Q: What does r2SCAN+rVV10 give for LiPt$_2$ in P$\bar{3}$m1, No. 164?
A: The net moment is 0.00 μB/formula unit.

Task: estimate the r2SCANh result for CaLaMgSbO6 in P21.
Answer: net moment 0.00 μB/formula unit

Task: estimate the r2SCAN result for ZrTiNi$_6$ in P6$_3$/mmc, No. 194.
Answer: net moment 0.00 μB/formula unit

Q: What does r2SCAN give for Y$_5$S$_7$ in C2/m, No. 12?
A: The net moment is 0.00 μB/formula unit.

Q: What does r2SCAN+rVV10 give for AgPb$_2$SbTe$_4$ in Cmmm, No. 65?
A: The net moment is 0.00 μB/formula unit.

Q: What does r2SCAN+rVV10 give for BaSeF in C2/m, No. 12?
A: The net moment is 0.00 μB/formula unit.

Task: estimate the r2SCAN result for CrNiSi$_2$ in P2$_1$/m, No. 11.
Answer: net moment 0.00 μB/formula unit

Task: estimate the r2SCAN result for BaRh$_2$Pb$_2$ in I4/mmm, No. 139.
Answer: net moment 0.00 μB/formula unit

Task: estimate the r2SCAN result for TlGa$_{32}$Al$_{15}$O$_{72}$ in P3, No. 143.
Answer: net moment 0.00 μB/formula unit

Task: estimate the r2SCAN+rVV10 result for ScAlZrSe$_5$ in Pmn2$_1$, No. 31.
Answer: net moment 0.00 μB/formula unit

Task: estimate the r2SCAN result for CsNaO2 in Pmmn.
Answer: net moment 0.00 μB/formula unit

Q: What does r2SCAN give for RbAlP in P$\bar{3}$m1, No. 164?
A: The net moment is 0.00 μB/formula unit.

Q: What does r2SCAN give for Ru-1212 (Sr$_2$GdCu$_2$RuO$_8$) in P4/mbm, No. 127?
A: The net moment is 2.88 μB/formula unit.

Q: What does r2SCAN give for Ba$_2$AsCl in R$\bar{3}$m, No. 166?
A: The net moment is 0.00 μB/formula unit.

Task: estimate the r2SCAN result for Ba$_2$PI in R$\bar{3}$m, No. 166.
Answer: net moment 0.00 μB/formula unit

Q: What does r2SCAN give for FeCo4Ni2 in R3m (remark: another spin order may be lower)?
A: The net moment is 11.51 μB/formula unit.